LuTa3O9 [#11] was studied in r2SCAN, where its electric field gradient (EFG) Vzz at lutetium nuclei equals -8.40 ×10²¹ V/m², its asymmetry parameter η of the Lu EFG tensor equals 0.69, its magnitude of CQ(Lu) equals 709 MHz and its highest NQR transition frequency for Lu equals 144 MHz.

K2Li4BiSb [#25] was studied in r2SCAN+rVV10, where its electric field gradient (EFG) Vzz at bismuth nuclei equals 19.4 ×10²¹ V/m², its asymmetry parameter η of the Bi EFG tensor equals 0.52, its magnitude of CQ(Bi) equals 198 MHz, its highest NQR transition frequency for Bi equals 32.3 MHz, its electric field gradient (EFG) Vzz at antimony nuclei equals 7.48 ×10²¹ V/m² and its asymmetry parameter η of the Sb EFG tensor equals 0.33.

Tl3OI [#194] was studied in r2SCAN+rVV10, where its electric field gradient (EFG) Vzz at iodine nuclei equals -12.3 ×10²¹ V/m², its asymmetry parameter η of the I EFG tensor equals 0.00, its magnitude of CQ(I) equals 205 MHz and its highest NQR transition frequency for I equals 61.4 MHz.

C14H16O4Se [C2/c] was studied in r2SCAN+rVV10, where its electric field gradient (EFG) Vzz at selenium nuclei equals 46.3 ×10²¹ V/m² and its asymmetry parameter η of the Se EFG tensor equals 0.74.

Within r2SCAN, Hf4CuN2 [Cmcm] is found to have an electric field gradient (EFG) Vzz at copper nuclei of 3.36 ×10²¹ V/m², an asymmetry parameter η of the Cu EFG tensor of 0.69, a magnitude of CQ(Cu) of 17.9 MHz, a highest NQR transition frequency for Cu of 9.62 MHz, an electric field gradient (EFG) Vzz at nitrogen nuclei of 0.49 ×10²¹ V/m² and an asymmetry parameter η of the N EFG tensor of 0.93.

Within r2SCAN+rVV10, Rb2ZrSeS2 [#63] is found to have an electric field gradient (EFG) Vzz at rubidium nuclei of -3.20 ×10²¹ V/m², an asymmetry parameter η of the Rb EFG tensor of 0.95, a magnitude of CQ(Rb) of 10.3 MHz, a highest NQR transition frequency for Rb of 5.88 MHz, an electric field gradient (EFG) Vzz at zirconium nuclei of 5.72 ×10²¹ V/m² and an asymmetry parameter η of the Zr EFG tensor of 0.43.

Within r2SCAN, Au4GeP10 [#160] is found to have an electric field gradient (EFG) Vzz at germanium nuclei of -4.17 ×10²¹ V/m², an asymmetry parameter η of the Ge EFG tensor of 0.00, a magnitude of CQ(Ge) of 19.8 MHz and a highest NQR transition frequency for Ge of 3.30 MHz.

Within r2SCAN, Hf2Pd [#227] is found to have an electric field gradient (EFG) Vzz at palladium nuclei of 10.2 ×10²¹ V/m², an asymmetry parameter η of the Pd EFG tensor of 0.00, a magnitude of CQ(Pd) of 163 MHz and a highest NQR transition frequency for Pd of 48.9 MHz.

AgZnGaAl2 [P21/m] was studied in r2SCAN, where its electric field gradient (EFG) Vzz at gallium nuclei equals -3.27 ×10²¹ V/m², its asymmetry parameter η of the Ga EFG tensor equals 0.74, its magnitude of CQ(Ga) equals 13.5 MHz and its highest NQR transition frequency for Ga equals 7.35 MHz.

LaCuGaGe2 [#119] was studied in r2SCAN, where its electric field gradient (EFG) Vzz at germanium nuclei equals 8.97 ×10²¹ V/m², its asymmetry parameter η of the Ge EFG tensor equals 0.93, its magnitude of CQ(Ge) equals 42.5 MHz and its highest NQR transition frequency for Ge equals 6.57 MHz.

Within r2SCAN, BaZn2GeSi [#107] is found to have an electric field gradient (EFG) Vzz at silicon nuclei of 2.62 ×10²¹ V/m² and an asymmetry parameter η of the Si EFG tensor of 0.00.

CsNaThBr6 [#163] was studied in r2SCAN+rVV10, where its electric field gradient (EFG) Vzz at bromine nuclei equals 6.69 ×10²¹ V/m², its asymmetry parameter η of the Br EFG tensor equals 0.28, its magnitude of CQ(Br) equals 49.9 MHz and its highest NQR transition frequency for Br equals 25.3 MHz.

Ca4Zr3TaN8 [R-3m] was studied in r2SCAN, where its electric field gradient (EFG) Vzz at zirconium nuclei equals 3.48 ×10²¹ V/m², its asymmetry parameter η of the Zr EFG tensor equals 0.84, its magnitude of CQ(Zr) equals 14.8 MHz, its highest NQR transition frequency for Zr equals 4.02 MHz, its electric field gradient (EFG) Vzz at tantalum nuclei equals 1.89 ×10²¹ V/m² and its asymmetry parameter η of the Ta EFG tensor equals 0.00.

Within r2SCAN, kesterite Cu2BeSnSe4 is found to have an electric field gradient (EFG) Vzz at beryllium nuclei of 0.017 ×10²¹ V/m², an asymmetry parameter η of the Be EFG tensor of 0.00, a magnitude of CQ(Be) of 0.022 MHz, a highest NQR transition frequency for Be of 0.011 MHz, an electric field gradient (EFG) Vzz at tin nuclei of -1.89 ×10²¹ V/m² and an asymmetry parameter η of the Sn EFG tensor of 0.00.

Mg4PdGa3 [P4/mmm] was studied in r2SCAN, where its electric field gradient (EFG) Vzz at magnesium nuclei equals -0.39 ×10²¹ V/m², its asymmetry parameter η of the Mg EFG tensor equals 0.66, its magnitude of CQ(Mg) equals 1.88 MHz, its highest NQR transition frequency for Mg equals 0.528 MHz, its electric field gradient (EFG) Vzz at palladium nuclei equals 0.87 ×10²¹ V/m² and its asymmetry parameter η of the Pd EFG tensor equals 0.00.

MgFeCoP2 [I-4m2] was studied in r2SCAN, where its electric field gradient (EFG) Vzz at magnesium nuclei equals -0.65 ×10²¹ V/m², its asymmetry parameter η of the Mg EFG tensor equals 0.00, its magnitude of CQ(Mg) equals 3.11 MHz, its highest NQR transition frequency for Mg equals 0.934 MHz, its electric field gradient (EFG) Vzz at iron nuclei equals -3.16 ×10²¹ V/m² and its asymmetry parameter η of the Fe EFG tensor equals 0.00.

α-SnO [P4/nmm] was studied in r2SCAN+rVV10, where its electric field gradient (EFG) Vzz at tin nuclei equals -18.9 ×10²¹ V/m², its asymmetry parameter η of the Sn EFG tensor equals 0.00, its asymmetry parameter η of the O EFG tensor equals 0.00, its magnitude of CQ(O) equals 0.089 MHz and its highest NQR transition frequency for O equals 0.027 MHz.

LaPd2Zn [R-3m] was studied in r2SCAN, where its electric field gradient (EFG) Vzz at lanthanum nuclei equals -9.72 ×10²¹ V/m², its asymmetry parameter η of the La EFG tensor equals 0.00, its magnitude of CQ(La) equals 48.4 MHz, its highest NQR transition frequency for La equals 10.4 MHz, its electric field gradient (EFG) Vzz at palladium nuclei equals 8.57 ×10²¹ V/m² and its asymmetry parameter η of the Pd EFG tensor equals 0.00.

C5H9NO2PbS [#4] was studied in r2SCAN+rVV10, where its electric field gradient (EFG) Vzz at nitrogen nuclei equals -5.96 ×10²¹ V/m², its asymmetry parameter η of the N EFG tensor equals 0.50, its magnitude of CQ(N) equals 2.95 MHz, its highest NQR transition frequency for N equals 2.58 MHz, its electric field gradient (EFG) Vzz at lead nuclei equals -29.6 ×10²¹ V/m² and its asymmetry parameter η of the Pb EFG tensor equals 0.09.

Ti3Bi2 [R-3m] was studied in r2SCAN, where its electric field gradient (EFG) Vzz at titanium nuclei equals -5.05 ×10²¹ V/m², its asymmetry parameter η of the Ti EFG tensor equals 0.07, its magnitude of CQ(Ti) equals 30.2 MHz and its highest NQR transition frequency for Ti equals 6.46 MHz.

Within r2SCAN, USnN [#129] is found to have an electric field gradient (EFG) Vzz at tin nuclei of -16.9 ×10²¹ V/m², an asymmetry parameter η of the Sn EFG tensor of 0.00, an electric field gradient (EFG) Vzz at nitrogen nuclei of 0.41 ×10²¹ V/m², an asymmetry parameter η of the N EFG tensor of 0.00, a magnitude of CQ(N) of 0.203 MHz and a highest NQR transition frequency for N of 0.152 MHz.

Tutton salt Tl2Ni(SeO4)2·6H2O was studied in r2SCAN+U, where its electric field gradient (EFG) Vzz at selenium nuclei equals -1.57 ×10²¹ V/m² and its asymmetry parameter η of the Se EFG tensor equals 0.61.

RbBe2P3O10 [#15] was studied in r2SCAN, where its electric field gradient (EFG) Vzz at rubidium nuclei equals 2.71 ×10²¹ V/m², its asymmetry parameter η of the Rb EFG tensor equals 0.67, its magnitude of CQ(Rb) equals 8.75 MHz, its highest NQR transition frequency for Rb equals 4.70 MHz, its electric field gradient (EFG) Vzz at beryllium nuclei equals 0.164 ×10²¹ V/m² and its asymmetry parameter η of the Be EFG tensor equals 0.59.

C14H12N2O6Zn [#15] was studied in r2SCAN+rVV10, where its electric field gradient (EFG) Vzz at nitrogen nuclei equals -10.8 ×10²¹ V/m², its asymmetry parameter η of the N EFG tensor equals 0.37, its magnitude of CQ(N) equals 5.36 MHz, its highest NQR transition frequency for N equals 4.51 MHz, its electric field gradient (EFG) Vzz at zinc nuclei equals 8.05 ×10²¹ V/m² and its asymmetry parameter η of the Zn EFG tensor equals 0.06.

Within r2SCAN, TiRhCu [#62] is found to have an electric field gradient (EFG) Vzz at copper nuclei of 1.72 ×10²¹ V/m², an asymmetry parameter η of the Cu EFG tensor of 0.52, a magnitude of CQ(Cu) of 9.15 MHz and a highest NQR transition frequency for Cu of 4.78 MHz.

MnAuZn4 [#191] was studied in r2SCAN, where its electric field gradient (EFG) Vzz at manganese nuclei equals -3.10 ×10²¹ V/m², its asymmetry parameter η of the Mn EFG tensor equals 0.00, its magnitude of CQ(Mn) equals 24.7 MHz, its highest NQR transition frequency for Mn equals 7.42 MHz, its electric field gradient (EFG) Vzz at zinc nuclei equals 3.35 ×10²¹ V/m² and its asymmetry parameter η of the Zn EFG tensor equals 0.00.

Within r2SCAN+rVV10, AgBiSnTe3 [P21/m] is found to have an electric field gradient (EFG) Vzz at silver nuclei of -2.60 ×10²¹ V/m², an asymmetry parameter η of the Ag EFG tensor of 0.35, an electric field gradient (EFG) Vzz at bismuth nuclei of 3.75 ×10²¹ V/m², an asymmetry parameter η of the Bi EFG tensor of 0.35, a magnitude of CQ(Bi) of 38.3 MHz and a highest NQR transition frequency for Bi of 6.32 MHz.

VCuZn6 [#38] was studied in r2SCAN, where its electric field gradient (EFG) Vzz at vanadium nuclei equals -1.84 ×10²¹ V/m², its asymmetry parameter η of the V EFG tensor equals 0.65, its magnitude of CQ(V) equals 2.32 MHz, its highest NQR transition frequency for V equals 0.474 MHz, its electric field gradient (EFG) Vzz at copper nuclei equals 1.35 ×10²¹ V/m² and its asymmetry parameter η of the Cu EFG tensor equals 0.56.

Pd2AgSb2 [#12] was studied in r2SCAN, where its electric field gradient (EFG) Vzz at antimony nuclei equals 6.13 ×10²¹ V/m², its asymmetry parameter η of the Sb EFG tensor equals 0.59, its magnitude of CQ(Sb) equals 80.5 MHz and its highest NQR transition frequency for Sb equals 22.8 MHz.

TiNb2B4 [#71] was studied in r2SCAN, where its electric field gradient (EFG) Vzz at titanium nuclei equals -1.91 ×10²¹ V/m², its asymmetry parameter η of the Ti EFG tensor equals 0.93, its magnitude of CQ(Ti) equals 11.4 MHz, its highest NQR transition frequency for Ti equals 2.22 MHz, its electric field gradient (EFG) Vzz at niobium nuclei equals -3.39 ×10²¹ V/m² and its asymmetry parameter η of the Nb EFG tensor equals 0.49.

Ba2NiO4 [I4/mmm] was studied in r2SCAN+U, where its electric field gradient (EFG) Vzz at barium nuclei equals 2.45 ×10²¹ V/m², its asymmetry parameter η of the Ba EFG tensor equals 0.00, its magnitude of CQ(Ba) equals 14.0 MHz, its highest NQR transition frequency for Ba equals 6.99 MHz, its electric field gradient (EFG) Vzz at nickel nuclei equals -4.27 ×10²¹ V/m² and its asymmetry parameter η of the Ni EFG tensor equals 0.00.

Within r2SCAN, HfGa2Ge [#139] is found to have an electric field gradient (EFG) Vzz at hafnium nuclei of -0.83 ×10²¹ V/m², an asymmetry parameter η of the Hf EFG tensor of 0.00, a magnitude of CQ(Hf) of 67.2 MHz, a highest NQR transition frequency for Hf of 14.4 MHz, an electric field gradient (EFG) Vzz at gallium nuclei of 0.00 ×10²¹ V/m² and an electric field gradient (EFG) Vzz at germanium nuclei of 20.6 ×10²¹ V/m².